Calculated properties

compound; symmetry; case; measured; method; remark; result
MgAuSb; No. 216; -; -; DFT-r2SCAN; -; "unscreened Drude plasma energy 2.52 eV; energy of the lowest plasmon mode 13.15 eV; solar absorptance at zero transmittance 56 %; daylight transmittance of a 10 nm film 27 %; average imaginary part of the interband relative permittivity (800–2500 nm) 14"
ordered Ga0.2Al0.8Sb; No. 44; O_Sb, 4d site at (0, 0.1, 0.75); -; r2SCAN+rVV10 with HSE06 band edges; further charges may be stable; full width at half maximum of the emission band at 300 K for electron capture at charge +1 0.31 eV
NiPd2; No. 164; double counting: fixed, bands: pbesol, kelvin: 600; -; PBEsol+DMFT at 600 K with a fixed double counting; -; magnetic-ion contribution to the states at the poorer edge of the DMFT gap (0 if there is no gap or a wide band sets it) 0.00 %
Ca3C3Se; No. 187; -; -; DFT-r2SCAN; -; "peak electromechanical coupling k² of the shear thickness mode 14.3 %; highest e_31,f under substrate clamping 1.06 C/m2; maximum energy harvesting figure of merit 9.9 GPa"
SrZnGa2Sn; No. 44; -; -; DFT-r2SCAN; -; "imaginary part of the interband dielectric function at 3 eV 21; imaginary part of the interband dielectric function at 5 eV 4.8"
Ta4Ir5Sb5; No. 82; -; -; r2SCAN + SOC; The undoped crystal's own electrons and holes change the coefficient by 10 μV/K or more up to 10¹⁸ per cm³ at 900 K, and the second set's often at heavier doping and lower temperature too. Those values hang on the gap, and on giving electrons and holes the same relaxation time. HSE06 gives these bands a gap of 1.53 eV; "ratio of electrical conductivity to relaxation time at 600 K without doping 0.00025 ×10¹⁸ per Ω m s; ratio of electrical conductivity to relaxation time at 900 K without doping 0.015 ×10¹⁸ per Ω m s"
Ba2SrRhO6; No. 12; -; -; DFT-r2SCAN; -; Weiss temperature -143 K
Zr2S3; No. 12; -; -; DFT-r2SCAN; -; "imaginary part of the interband dielectric function at 0.5 eV 4.3; imaginary part of the interband dielectric function at 0.75 eV 6.5; imaginary part of the interband dielectric function at 1 eV 21; imaginary part of the interband dielectric function at 1.25 eV 20; imaginary part of the interband dielectric function at 1.5 eV 14; imaginary part of the interband dielectric function at 2 eV 4.3"
MgCdGe2As4; I-4; at 2 GPa; -; DFT-PBEsol; -; calculated lowest direct bandgap 0.437 eV
Zr2Ta3Fe; P63/mmc; -; -; DFT-r2SCAN; -; density of states at the Fermi level 0.73 per eV per atom
FeCo4Ir; No. 123; -; -; DFT-r2SCAN; -; "magnitude of the Fe spin magnetic moment with spin-orbit coupling 3.03 μB; magnitude of the Ir spin magnetic moment with spin-orbit coupling 0.90 μB; total spin magnetization with SOC 11.75 μB per formula unit"
Ba2AuIn3Al4; No. 115; -; -; DFT-r2SCAN; -; "plasma frequency ω_p 3.79 eV; v_F,rms 6.25 ×10⁵ m/s; product of electrical resistivity ρ and carrier mean free path λ 23.1 ×10⁻¹⁶ Ω m²; min. plasma freq. 2.42 eV; maximum plasma energy ħω_p 4.32 eV; ρ × λ (best axis) 18.5 ×10⁻¹⁶ Ω m²"
InAl2N3; No. 119; (001) in-plane biaxial strain of +1%, no out-of-plane cell relaxation; -; revPBE0; -; calculated band gap 3.57 eV
orthorhombic GeSe(001) with a cubic ZnS(110) overlayer; -; -; -; r2SCAN+rVV10 with HSE06 band edges; -; "barrier height for holes going from ZnS to GeSe -1.22 eV; barrier height for electrons going from GeSe to ZnS 0.85 eV"
Ba2Mn3Sb2O2; No. 139; -; -; DFT-r2SCAN; -; E_form -1.50 eV per atom
bilayer CuTe; -; -; -; r2SCAN+rVV10; this method failed a lab check: work of separation; work of separation W_sep 0.336 J/m²
Sr3Ti5O12; No. 15; -; -; r2SCAN+U shifted to the HSE06 gap; -; "refractive index n_c at 589 nm 2.09; index of refraction for 589 nm light polarized perpendicular to the bc-plane 2.11; refractive index along the b axis at 589 nm 2.13"
YPd4Au; No. 216; -; -; DFT-r2SCAN; -; "CIE L* 80; redness (a*) 3; b* value -3; C* 4"
ScHf3N; No. 31; -; -; DFT-r2SCAN; -; "single-crystal elastic constant C11 262 GPa; single-crystal elastic constant C12 54.9 GPa; single-crystal elastic constant C13 76.7 GPa; single-crystal elastic constant C22 202 GPa; single-crystal elastic constant C23 62.5 GPa; single-crystal elastic constant C33 239 GPa"
NiAs-type ScTe; P63/mmc; -; -; DFT (LDA); -; minimum optical phonon frequency ω_min at the Γ point (imaginary modes negative) 124.8 1/cm
Zr2Rh2Ag; P4/mbm; -; -; DFT-r2SCAN; -; "EFG tensor eigenvalue V_zz for Ag 12.8 ×10²¹ V/m²; asymmetry parameter η of the Ag EFG tensor 0.00"
tin tungstate (SnWO4); No. 52; 119Sn Mössbauer resonance; -; DFT-r2SCAN; -; "δ_IS (Sn, rel. to CaSnO3 or SnO2) 3.51 mm/s; Sn quadrupole splitting 1.43 mm/s; EFG tensor eigenvalue V_zz for Sn -17.3 ×10²¹ V/m²; asymmetry parameter η of the Sn EFG tensor 0.00"
Hf5TaRu4; No. 123; -; -; DFT-r2SCAN; -; density of states at the Fermi level 0.39 per eV per atom
CaMnCoAs2; No. 8; -; -; DFT-r2SCAN; -; "EFG tensor eigenvalue V_zz for Ca 1.90 ×10²¹ V/m²; asymmetry parameter η of the Ca EFG tensor 0.68; Ca NQCC (absolute value) 1.87 MHz; highest ν_NQR(Ca) 0.382 MHz; EFG tensor eigenvalue V_zz for Mn -1.47 ×10²¹ V/m²; asymmetry parameter η of the Mn EFG tensor 0.91"
TaNb3N4; P21/m; -; -; rSCAN; -; DOS within ~0.4 eV of E_F 0.315 states/eV per atom
CoMoTeO6; P21212; -; -; r2SCAN+U+rVV10; -; E_form -1.55 eV per atom
Fe2Pt; I41/amd; (001) surface, 22.6 Å film; -; DFT-PBEsol; -; surface energy σ 2.24 J/m²
iron monoaluminide (FeAl); No. 123; -; FeAl (Pm-3m): density 5.6 g/cm³; DFT-r2SCAN; -; "ρ_calc 5.46 g/cm3; signed distance to the hull of all other phases (positive above) 47 meV atom⁻¹; cohesive energy per atom 4.33 eV per atom; DOS at E_F 0.50 per eV per atom"
VRu3; No. 221; -; -; RPA@PBEsol; doubtful: it includes the strain energy of another functional's geometry; E_form -0.08 eV per atom
LaY2ScAs4; No. 10; -; -; r2SCAN+rVV10; -; cell volume per atom 24.8 Å³ per atom
Sr4GeTe5; I4/mmm; on the lattice of Sr4SnTe5; -; DFT-PBEsol; without LO-TO splitting; highest optical phonon frequency at Γ 149 1/cm
Ba2B6O9(OH)4; No. 4; r2SCAN-optimized structure; -; r2SCANh; -; calculated band gap 6.96 eV